Computed values

With DFT-r2SCAN, we obtain for YCoSn2 intermetallic (space group P-1, No. 2) a plasma frequency of 1.82 eV, a rms Fermi velocity of 3.13 ×10⁵ m/s, a resistivity times mean free path of 50.4 ×10⁻¹⁶ Ω m², a lowest plasma frequency of 1.29 eV, a highest plasma frequency of 2.20 eV and a resistivity times mean free path along best axis of 36.1 ×10⁻¹⁶ Ω m².
With DFT-r2SCAN, we obtain for La3Ag3Al8 intermetallic (space group Immm, No. 71) a plasma frequency of 2.18 eV, a rms Fermi velocity of 4.10 ×10⁵ m/s, a resistivity times mean free path of 46.0 ×10⁻¹⁶ Ω m², a lowest plasma frequency of 1.92 eV, a highest plasma frequency of 2.36 eV and a resistivity times mean free path along best axis of 42.2 ×10⁻¹⁶ Ω m².